{"compound": "Hg2PaF6", "space_group": "P-31m", "method": "r²SCAN", "real relative permittivity (n² − k²) at 633 nm": 2.2, "imaginary part of the dielectric function at 633 nm": 0.16}